DFT results

beryllium gold aluminum oxide (Be$_{2}$AuAlO$_{4}$) (space group P$\bar{3}$m1) by r2SCAN meta-GGA -> volume of the unit cell (Z = 2) 143.4 Å³
SnAlLiSiN$_{4}$ (space group I$\bar{4}$) by r2SCAN meta-GGA -> volume of the unit cell (Z = 2) 177.1 Å³
YGaAl4N6 (space group Cm) by DFT (PBEsol) -> volume of the unit cell 280.7 Å³, number of atoms in the cell 24
ordered Y$_{2}$In$_{0.5}$Al$_{0.5}$ (space group P$\bar{6}$m2) by r2SCAN meta-GGA -> volume of the unit cell (6 atoms) 165.4 Å³, volume per atom 27.56 Å³
InAl$_{5}$N$_{5}$As (space group Cm) by DFT (PBEsol) -> volume of the unit cell (Z = 2) 304.5 Å³
tungsten platinum nickel germanide (WPtNi$_{2}$Ge$_{2}$) (space group P4mm) by PET-OMat-S (machine-learned potential) -> volume of the unit cell (6 atoms) 83.77 Å³
body-centered cubic Co by PET-OMat-S (machine-learned potential) -> volume of the unit cell (2 atoms) 22.01 Å³
TiSb3C8N8H20F24 (space group P1) by r²SCAN+rVV10 -> volume of the unit cell 678.4 Å³, number of atoms in the cell 64, volume per atom 10.60 Å³
L12 AlZr$_{3}$ by r²SCAN+D4 -> volume of the unit cell 83.40 Å³, number of atoms in the cell 4
CdHg$_{3}$S$_{2}$Te$_{2}$ (space group P4/mmm) by PET-MAD-S 1.6 (machine-learned potential) -> volume of the unit cell 199.9 Å³, number of formula units Z 1
platinum cobalt oxide (PtCoO$_{2}$) (space group R$\bar{3}$m) by DFT (PBEsol) -> volume of the unit cell (hexagonal axes, Z = 3) 121.1 Å³
Mg$_{2}$YGa$_{4}$ intermetallic (space group C2/c) by DFT (PBEsol) -> volume of the unit cell (28 atoms) 543.0 Å³, volume per atom 19.39 Å³
Zn$_{3}$Ir$_{2}$Ni$_{8}$Sr$_{6}$NaSi$_{2}$ (space group P2$_{1}$/m) by r²SCAN+rVV10 -> volume of the unit cell 954.4 Å³, number of formula units Z 2
antiperovskite CuCo$_{3}$N by r2SCAN meta-GGA -> volume of the unit cell 51.65 Å³, number of formula units Z 1
tin selenide (Sn$_{3}$Se$_{4}$) (space group P2$_{1}$/c) by r²SCAN+rVV10 -> volume of the unit cell 371.8 Å³, number of formula units Z 2, volume per atom 26.56 Å³
TiV$_{5}$Pt$_{2}$ intermetallic (space group P$\bar{4}$m2) by r²SCAN+rVV10 -> volume of the unit cell 111.1 Å³, number of formula units Z 1